First-principles data

We ran r²SCAN on Ta4CoRh in P4/mcc and found that its N(E_F) with SOC is 0.71 per eV per atom and its atomization energy per atom with SOC is 6.92 eV atom⁻¹. When Au2B2Se3S in C2 is calculated with r²SCAN, the Tr(ε_∞)/3 is 10.37. When AlMo4N8 (aluminum molybdenum nitride) in P-3, #147 (non-spin-polarized) is calculated with r²SCAN, the density is 4.74 g cm⁻³ and the cohesive energy per atom is 5.43 eV atom⁻¹. We ran HSE06 with spin–orbit coupling on holes in In2Te2Se in Cc and found that its 300 K Seebeck coefficient when doped to 1e+18 carriers per cubic centimeter is 418 μV/K, its 300 K Seebeck coefficient when doped to 1e+19 carriers per cubic centimeter is 233 μV/K, its 300 K Seebeck coefficient when doped to 1e+20 carriers per cubic centimeter is 109 μV/K and its 300 K Seebeck coefficient when doped to 1e+21 carriers per cubic centimeter is 35 μV/K. We ran PET-MAD-S 1.6 (machine-learned potential) on Ga3Al3B2Sb8 in R3m, #160 and found that its lowest q = 0 optical phonon frequency ν_opt (minus sign if imaginary) is 26.33 cm⁻¹. We ran r²SCAN on CrMn2Ir intermetallic in P4/mmm, #123 and found that its avg. Bader charge (Cr) is 0.49 e, its avg. Bader charge (Mn) is 0.54 e and its avg. Bader charge (Ir) is -1.57 e. When Ni2GaAl intermetallic in Fm-3m, #225 is calculated with HISS, the calculated band gap is 0.00 eV. We ran r²SCAN on Li3Sn2Cl7 (lithium tin chloride) in Cmc2_1, #36 and found that its formation energy per atom is -1.57 eV atom⁻¹.